Calculated properties

Task: estimate the r²SCAN result for MgBeGeO₄ (I-4).
Answer: formation energy relative to the convex hull 58 meV atom⁻¹, cohesive energy E_c 5.44 eV/atom and mass density 3.71 g/cc

Task: estimate the r²SCAN result for the cesium rubidium gadolinium oxide CsRbGd₂O₄ (P-6m2).
Answer: site-averaged Gd spin moment (incl. induced contributions) 7 Bohr magnetons

Task: estimate the r²SCAN result for the (103) surface of Pt-Cu-Be compound Pt₄CuBe₂ (I4/mmm).
Answer: WF 4.88 eV

Q: What does r²SCAN give for TiMnFe₂Ir₂Al₂ (C2)?
A: The E_f is -0.60 eV/atom.